[r²SCAN] Sr2Ag5Zn2 (P4/mmm): plasma frequency = 5.41 eV, rms Fermi velocity = 8.32 ×10⁵ m/s, resistivity times mean free path = 14.7 ×10⁻¹⁶ Ω m², lowest plasma frequency = 4.86 eV, highest plasma frequency = 5.67 eV, resistivity times mean free path along best axis = 13.7 ×10⁻¹⁶ Ω m²
[r²SCAN] Co2GaGe (P4/mmm): plasma frequency = 5.58 eV, rms Fermi velocity = 6.60 ×10⁵ m/s, resistivity times mean free path = 10.8 ×10⁻¹⁶ Ω m², lowest plasma frequency = 5.58 eV, highest plasma frequency = 5.59 eV, resistivity times mean free path along best axis = 10.8 ×10⁻¹⁶ Ω m²
[r²SCAN] Ti2NbC (R-3m): plasma frequency = 4.29 eV, rms Fermi velocity = 3.11 ×10⁵ m/s, resistivity times mean free path = 9.31 ×10⁻¹⁶ Ω m², lowest plasma frequency = 4.06 eV, highest plasma frequency = 4.72 eV, resistivity times mean free path along best axis = 7.28 ×10⁻¹⁶ Ω m²
[r²SCAN] Ca8Rh2Ge (Cm): plasma frequency = 2.01 eV, rms Fermi velocity = 2.62 ×10⁵ m/s, resistivity times mean free path = 34.9 ×10⁻¹⁶ Ω m², lowest plasma frequency = 1.65 eV, highest plasma frequency = 2.42 eV, resistivity times mean free path along best axis = 25.6 ×10⁻¹⁶ Ω m²
[r²SCAN] Nb2S3 (P21/m): plasma frequency = 2.08 eV, rms Fermi velocity = 2.71 ×10⁵ m/s, resistivity times mean free path = 36.0 ×10⁻¹⁶ Ω m², lowest plasma frequency = 0.64 eV, highest plasma frequency = 2.86 eV, resistivity times mean free path along best axis = 21.3 ×10⁻¹⁶ Ω m²
[r²SCAN] MgNiPdAl (F-43m): plasma frequency = 7.29 eV, rms Fermi velocity = 7.88 ×10⁵ m/s, resistivity times mean free path = 7.47 ×10⁻¹⁶ Ω m²
[r²SCAN] Ta4GeC2P (P-6m2): plasma frequency = 4.36 eV, rms Fermi velocity = 6.26 ×10⁵ m/s, resistivity times mean free path = 17.5 ×10⁻¹⁶ Ω m², lowest plasma frequency = 4.27 eV, highest plasma frequency = 4.55 eV, resistivity times mean free path along best axis = 15.9 ×10⁻¹⁶ Ω m²
[r²SCAN] WPt2Ge3 (Pmc21): plasma frequency = 3.57 eV, rms Fermi velocity = 6.34 ×10⁵ m/s, resistivity times mean free path = 25.3 ×10⁻¹⁶ Ω m², lowest plasma frequency = 2.45 eV, highest plasma frequency = 4.12 eV, resistivity times mean free path along best axis = 20.1 ×10⁻¹⁶ Ω m²
[r²SCAN+rVV10] MnSbO (P4/nmm): plasma frequency = 4.72 eV, rms Fermi velocity = 7.70 ×10⁵ m/s, resistivity times mean free path = 18.9 ×10⁻¹⁶ Ω m², lowest plasma frequency = 0.20 eV, highest plasma frequency = 5.78 eV, resistivity times mean free path along best axis = 12.6 ×10⁻¹⁶ Ω m²
[r²SCAN] Ba3AuIn3 (C2/m): plasma frequency = 2.43 eV, rms Fermi velocity = 3.50 ×10⁵ m/s, resistivity times mean free path = 31.6 ×10⁻¹⁶ Ω m², lowest plasma frequency = 1.23 eV, highest plasma frequency = 3.76 eV, resistivity times mean free path along best axis = 14.2 ×10⁻¹⁶ Ω m²
[r²SCAN+rVV10] Sr6PdPt (Amm2): plasma frequency = 1.90 eV, rms Fermi velocity = 3.56 ×10⁵ m/s, resistivity times mean free path = 52.3 ×10⁻¹⁶ Ω m², lowest plasma frequency = 1.45 eV, highest plasma frequency = 2.12 eV, resistivity times mean free path along best axis = 43.5 ×10⁻¹⁶ Ω m²
[r²SCAN] Pd2Cu3Zn3 (Pmmm): plasma frequency = 6.57 eV, rms Fermi velocity = 8.09 ×10⁵ m/s, resistivity times mean free path = 10.2 ×10⁻¹⁶ Ω m², lowest plasma frequency = 5.63 eV, highest plasma frequency = 7.35 eV, resistivity times mean free path along best axis = 9.02 ×10⁻¹⁶ Ω m²
[r²SCAN] Ti5NbGa3 (P63/mcm): plasma frequency = 1.93 eV, rms Fermi velocity = 2.27 ×10⁵ m/s, resistivity times mean free path = 34.7 ×10⁻¹⁶ Ω m², lowest plasma frequency = 1.55 eV, highest plasma frequency = 2.52 eV, resistivity times mean free path along best axis = 20.4 ×10⁻¹⁶ Ω m²
[r²SCAN] Pd6P (P21/c): plasma frequency = 3.27 eV, rms Fermi velocity = 3.61 ×10⁵ m/s, resistivity times mean free path = 18.4 ×10⁻¹⁶ Ω m², lowest plasma frequency = 3.15 eV, highest plasma frequency = 3.38 eV, resistivity times mean free path along best axis = 17.4 ×10⁻¹⁶ Ω m²
[r²SCAN] Ta2Nb2Mo3 (R-3m): plasma frequency = 7.09 eV, rms Fermi velocity = 6.37 ×10⁵ m/s, resistivity times mean free path = 6.80 ×10⁻¹⁶ Ω m², lowest plasma frequency = 6.95 eV, highest plasma frequency = 7.37 eV, resistivity times mean free path along best axis = 6.37 ×10⁻¹⁶ Ω m²
[r²SCAN+rVV10] CuPtTe4 (P2/m): plasma frequency = 3.84 eV, rms Fermi velocity = 5.30 ×10⁵ m/s, resistivity times mean free path = 19.2 ×10⁻¹⁶ Ω m², lowest plasma frequency = 2.68 eV, highest plasma frequency = 4.82 eV, resistivity times mean free path along best axis = 14.1 ×10⁻¹⁶ Ω m²
[r²SCAN] TiNiPtGa (F-43m): plasma frequency = 3.94 eV, rms Fermi velocity = 3.27 ×10⁵ m/s, resistivity times mean free path = 10.8 ×10⁻¹⁶ Ω m²
[r²SCAN] Y2CuAu3Ga4 (P-4m2): plasma frequency = 5.56 eV, rms Fermi velocity = 7.30 ×10⁵ m/s, resistivity times mean free path = 12.3 ×10⁻¹⁶ Ω m², lowest plasma frequency = 5.12 eV, highest plasma frequency = 5.77 eV, resistivity times mean free path along best axis = 11.1 ×10⁻¹⁶ Ω m²
[r²SCAN] Fe4Al3Ge (P4/mmm): plasma frequency = 3.88 eV, rms Fermi velocity = 3.36 ×10⁵ m/s, resistivity times mean free path = 11.8 ×10⁻¹⁶ Ω m², lowest plasma frequency = 3.25 eV, highest plasma frequency = 4.16 eV, resistivity times mean free path along best axis = 10.0 ×10⁻¹⁶ Ω m²
[r²SCAN] Ca2Pd5Zn2In (P4/mbm): plasma frequency = 4.10 eV, rms Fermi velocity = 6.22 ×10⁵ m/s, resistivity times mean free path = 19.5 ×10⁻¹⁶ Ω m², lowest plasma frequency = 3.37 eV, highest plasma frequency = 5.26 eV, resistivity times mean free path along best axis = 13.1 ×10⁻¹⁶ Ω m²
[r²SCAN] Sc14MgZr (Amm2): plasma frequency = 0.96 eV, rms Fermi velocity = 1.03 ×10⁵ m/s, resistivity times mean free path = 59.6 ×10⁻¹⁶ Ω m², lowest plasma frequency = 0.89 eV, highest plasma frequency = 1.04 eV, resistivity times mean free path along best axis = 50.4 ×10⁻¹⁶ Ω m²
[r²SCAN] LuPtAs (P63/mmc): plasma frequency = 3.42 eV, rms Fermi velocity = 6.46 ×10⁵ m/s, resistivity times mean free path = 28.3 ×10⁻¹⁶ Ω m², lowest plasma frequency = 2.77 eV, highest plasma frequency = 4.44 eV, resistivity times mean free path along best axis = 16.3 ×10⁻¹⁶ Ω m²
[r²SCAN] Mg4SnBi (C2/m): plasma frequency = 4.46 eV, rms Fermi velocity = 7.55 ×10⁵ m/s, resistivity times mean free path = 19.6 ×10⁻¹⁶ Ω m², lowest plasma frequency = 3.29 eV, highest plasma frequency = 5.78 eV, resistivity times mean free path along best axis = 12.7 ×10⁻¹⁶ Ω m²
[r²SCAN] RhPd5Zn6 (Cmmm): plasma frequency = 5.75 eV, rms Fermi velocity = 8.31 ×10⁵ m/s, resistivity times mean free path = 13.5 ×10⁻¹⁶ Ω m², lowest plasma frequency = 5.32 eV, highest plasma frequency = 6.32 eV, resistivity times mean free path along best axis = 10.7 ×10⁻¹⁶ Ω m²